Hf-Mn-Ru-Rh compound HfMnRuRh (F4̄3m, No. 216) by DFT (LDA) → conventional cell volume 232.5 Å³, number of atoms in the cell 16
TaAs2 (P-1) by PET-OMAD-S (machine-learned potential) → conventional cell volume (Z = 2) 106.2 Å³
Pd-Pt-Al compound PdPt₃Al₈ (Pm3̄m, No. 221) by DFT (PBEsol) → conventional cell volume 204.5 Å³, number of atoms in the cell 12
MoAu2 (Fd-3m) by r2SCAN-L → conventional cell volume 428.5 Å³, number of atoms in the cell 24, volume per atom 17.85 Å³
Cs₂MnTe₂ (cesium manganese telluride) (Ibam, No. 72) by DFT (r2SCAN) → conventional cell volume 885.4 Å³, number of formula units Z 4, volume per atom 44.27 Å³
SrY₂Se₄ (strontium yttrium selenide) (P2/c, No. 13) by DFT (r2SCAN) → conventional cell volume 429.0 Å³, number of atoms in the cell 14, volume per atom 30.64 Å³
Cu₂RbCl₂I (P2₁/m, No. 11) by DFT (PBEsol) → conventional cell volume 313.6 Å³, number of atoms in the cell 12, volume per atom 26.14 Å³
Ti₂Ta₂AlC₃ (titanium tantalum aluminum carbide) (R3̄m, No. 166) by DFT (r2SCAN) → conventional cell volume (hexagonal axes) 586.1 Å³, number of formula units Z 6, volume per atom 12.21 Å³